Calculated properties

compound  symmetry  case  method  remark  result
potassium aluminum telluride (KAlTe₂)  No. 140  electrons as charge carriers  HSE06 + SOC  -  maximum power factor divided by relaxation time at room temperature with a Seebeck coefficient magnitude of at least 100 μV/K 2.4 ×10¹⁰ W/(m K² s); maximum power factor divided by relaxation time at 600 K with a Seebeck coefficient magnitude of at least 100 μV/K 12 ×10¹⁰ W/(m K² s)
Mg-Ni-Sn compound Mg₂Ni₃Sn  No. 194  -  r2SCAN  -  modulus of the nickel nuclear quadrupole coupling e²Qq/h 6.71 MHz; frequency of the uppermost Ni NQR line 3.50 MHz; Vzz at the Sn nucleus -14.6 ×10²¹ V/m²; asymmetry parameter of the electric field gradient at Sn 0.00
copper tin phosphide (CuSnP)  No. 62  -  HSE06+D3  -  mean atomic volume 18 Å³/atom
Zr(C2O4)(OH)2  C2/c  at 300 K  r2SCAN  -  frequency at 50% cumulative lattice thermal conductivity 66 1/cm; frequency at 90% cumulative lattice thermal conductivity 194 1/cm
C₆H₄Cl₂N₂NiO  No. 13  -  r2SCAN+rVV10  -  modulus of the oxygen nuclear quadrupole coupling e²Qq/h 12.2 MHz; frequency of the uppermost O NQR line 3.58 MHz; Vzz at the N nucleus 9.86 ×10²¹ V/m²; asymmetry parameter of the electric field gradient at N 0.63; modulus of the nitrogen nuclear quadrupole coupling e²Qq/h 4.87 MHz; frequency of the uppermost N NQR line 4.42 MHz
Ba-Sr-Pd compound BaSr₂Pd  No. 52  -  r2SCAN  -  density of states at the Fermi level 0.44 per eV per atom
NaTl(BF₄)₂  No. 147  -  r2SCAN  -  E_above_hull 7 meV per atom; cohesive energy Ec 4.88 eV atom⁻¹; calculated density 3.73 g cm⁻³; formation energy with SOC -2.980 eV atom⁻¹
glassy (Nb₂O₅)₀.₂₂₂(Al₂O₃)₀.₀₄₄(TeO₂)₀.₇₃₄  -  -  r2SCAN+rVV10  a learned potential made the glass; this method failed its lab check; its conductivities tend to be low  Allen–Feldman thermal conductivity κAF at T = 100 K 0.315 W/m·K; Allen–Feldman thermal conductivity κAF at T = 150 K 0.420 W/m·K; Allen–Feldman thermal conductivity κAF at T = 200 K 0.495 W/m·K; Allen–Feldman thermal conductivity κAF at T = 250 K 0.549 W/m·K; Allen–Feldman thermal conductivity κAF at T = 400 K 0.640 W/m·K; Allen–Feldman thermal conductivity κAF at T = 500 K 0.670 W/m·K
cesium iron chloride (Cs₃FeCl₅)  No. 140  -  r2SCAN+U+rVV10  -  calculated energy gap 2.9 eV
Pt-Ni compound Pt₇Ni  No. 225  -  PBEsol  -  lattice parameter along the a axis 7.753 angstrom
BaPO3F  P21/c  (110) surface, ending in F over O and O  r2SCAN  -  change in distance of the outermost F atoms from the slab midplane on relaxation 0.11 angstrom
RbKSiTeS₂  No. 12  -  HSE06  -  calculated energy gap 3.1 eV
Cu-In-Sn compound CuInSn  No. 216  -  r2SCAN  -  density of states at the Fermi level 0.34 per eV per atom
AgAl4  R-3m  -1% uniaxial strain along [11-20]  EAM (force field)  -  lowest zone-center optical phonon frequency (negative if imaginary) 55.88 1/cm
ScSbO4  P2/c  temperature: 300  Boltzmann equation in r2SCAN  -  BTE-calculated mean phonon thermal conductivity κph at room temperature using the r²SCAN functional 15.87 W/m·K; lattice thermal conductivity along the least conductive direction at room temperature (BTE, r2SCAN) 14.58 W/m·K; ratio of maximum to minimum directional lattice thermal conductivity at room temperature from the Boltzmann transport equation with the r2SCAN functional 1.24; mean relative spectral width of the phonon modes at room temperature from Boltzmann transport theory at the r²SCAN level 1.01 %; ratio of coherence conductivity κc to total lattice thermal conductivity κL at room temperature (BTE with the r2SCAN functional) 2.07 %
C₂₂H₃₄MnN₆O₁₂  No. 2  -  r2SCAN+rVV10  -  bulk modulus 22 GPa
K3Y3TiS8  R-3m  -  r2SCAN + SOC  -  spin splitting of the valence band 0.00 meV; linear spin-splitting coefficient for holes 0.00 eV Å; magnitude of the conduction-band spin splitting 0.00 meV; conduction-band spin-splitting coefficient α 0.00 eV Å
Mg-Cd-Sc-Ag compound MgCdSc₃Ag  No. 139  -  PBEsol  -  mean atomic volume 21 Å³/atom
glassy (Ta₂O₅)₀.₆₄(La₂O₃)₀.₃₆  -  -  r2SCAN+rVV10  a learned potential made the glass  Cahill-Pohl minimum thermal conductivity at room temperature 0.70 W/m·K; high-temperature minimum thermal conductivity (Cahill model) 0.74 W/m·K; speed of sound (longitudinal) 3.92 km s⁻¹; transverse sound velocity 2.05 km s⁻¹
SrAs2O4  C2/m  -  r2SCAN+rVV10  -  average Bader charge of Sr 1.66 e; average Bader charge of As 1.74 e; average Bader charge of O -1.28 e
Ca2PdO4  Pbam  N on O's site, site 4g at 0.21 0.05 0  r2SCAN with HSE06 band edges  -  number of unpaired electrons (q = 0) 1; number of unpaired electrons (q = -1) 0.00
Nb-Re-Mo compound Nb₄ReMo  No. 65  at 6 GPa  PBEsol  -  mean atomic volume 16 Å³/atom
Ca-Zn-Al compound Ca₂Zn₇Al  No. 115  -  r2SCAN  -  wavelength of the dip in R(λ) 430 nm; reflectivity at the dip 49 %
La-Co-Ag compound LaCoAg  No. 12  -  r2SCAN  -  average Bader charge of La 1.33 e; average Bader charge of Co -0.56 e; average Bader charge of Ag -0.77 e
magnesium mercury chloride (Mg₃HgCl₈)  No. 166  -  r2SCAN+rVV10  -  in-plane (ab) electron effective mass 0.43 mₑ; electron effective mass along c 0.76 mₑ
Ta-Ni-Ru compound Ta₃NiRu₂  No. 65  -  r2SCAN  -  nearest-neighbour Ta–Ni distance 2.48 angstrom; nearest-neighbour Ta–Ru distance 2.66 angstrom
Ba₂Sb₂As  No. 71  -  r2SCAN+rVV10  -  bare conduction-electron plasma energy Ep 3.95 eV; lowest bare plasma energy over all polarisations 0.58 eV; lowest bulk plasmon energy 10.39 eV; opaque-surface solar absorptance α_sol 51 %; energy width ΔE of the hyperbolic window 0.47 eV
Nb₂BN  No. 63  -  r2SCAN  -  percent change in lattice parameter a per 1% change in volume 0.34; percentage b-axis strain at 1% volumetric strain 0.34; percentage change in lattice constant c for a volume change of 1% 0.31
CaScAlSiO₆  No. 14  at 300 K  r2SCAN  -  phonon thermal conductivity in the a direction inside one 100 nm grain 5.5 W/m·K; lattice thermal conductivity along the b axis within a single 100 nm grain 3.5 W/m·K; intragranular κ_lat along the c axis (grain size 100 nm) 4.0 W/m·K
La₀.₅Bi₀.₅ScO₃/LaInO₃ heterojunction (substrate: LaInO₃(001))  -  -  a dielectric-dependent hybrid + SOC  -  VBO (La₀.₅Bi₀.₅ScO₃ − LaInO₃) 0.476 eV; calculated band gap of La₀.₅Bi₀.₅ScO₃ 3.857 eV; calculated band gap of LaInO₃ 4.780 eV
Nd₂(CN₂)₃  No. 12  -  r2SCAN  4f levels left out  E_above_hull 0.0 meV per atom; calculated density 4.35 g cm⁻³
C₇H₉NO  No. 7  -  r2SCAN+rVV10  -  E_f -0.2 eV atom⁻¹